* Hf5Zn4Al in P4/mmm: r2SCAN nearest neighbours (Hf–Zn) 2.82 Å, nearest neighbours (Hf–Al) 2.91 Å
* Ca2AuGa in P21/m: r2SCAN nearest neighbours (Au–Ga) 2.63 Å, nearest neighbours (Ca–Ga) 3.13 Å, nearest neighbours (Ca–Au) 3.17 Å
* SrGeV2O8 in C2/m: r2SCAN nearest neighbours (V–O) 1.65 Å, nearest neighbours (Ge–O) 1.86 Å, nearest neighbours (Sr–O) 2.57 Å
* NaMgP in P4/nmm: r2SCAN nearest neighbours (Mg–P) 2.59 Å, nearest neighbours (Na–P) 2.89 Å
* Zn2Al in P-3m1: r2SCAN nearest neighbours (Zn–Zn) 2.69 Å, nearest neighbours (Zn–Al) 2.75 Å
* Pt3In2As in Cmcm: r2SCAN nearest neighbours (Pt–As) 2.54 Å, nearest neighbours (Pt–In) 2.76 Å
* nickel tellurite in Pnma: r²SCAN+U nearest neighbours (Te–O) 1.91 Å, nearest neighbours (Ni–O) 2.08 Å
* α-lanthanum disulfide in P21/c: r2SCAN nearest neighbours (S–S) 2.12 Å, nearest neighbours (La–S) 2.89 Å
* HfP2S7 in Fddd: r²SCAN+rVV10 nearest neighbours (P–S) 2.01 Å, nearest neighbours (Hf–S) 2.61 Å
* rubidium oxalate in P21/c: r2SCAN nearest neighbours (C–O) 1.26 Å, nearest neighbours (Rb–O) 2.84 Å
* Zr6CoGa2 in P-62m: r2SCAN nearest neighbours (Zr–Co) 2.57 Å, nearest neighbours (Zr–Ga) 2.91 Å
* C11H16N2O3 in P-1: r²SCAN+rVV10 nearest neighbours (H–N) 1.03 Å, nearest neighbours (C–H) 1.08 Å, nearest neighbours (C–O) 1.21 Å, nearest neighbours (C–C) 1.33 Å, nearest neighbours (C–N) 1.37 Å
* K5AuO2I2 in Pbam: r²SCAN+rVV10 nearest neighbours (Au–O) 2.02 Å, nearest neighbours (K–O) 2.61 Å, nearest neighbours (K–I) 3.51 Å
* La2CoZnBi in P4/mmm: r²SCAN+rVV10 nearest neighbours (Co–Zn) 2.34 Å, nearest neighbours (La–Co) 2.61 Å, nearest neighbours (La–Bi) 3.50 Å
* NiPd2 in C2/m: r2SCAN nearest neighbours (Ni–Pd) 2.56 Å
* Li2Pd5Sn in I4/mmm: r2SCAN nearest neighbours (Li–Pd) 2.70 Å, nearest neighbours (Pd–Pd) 2.70 Å, nearest neighbours (Pd–Sn) 2.70 Å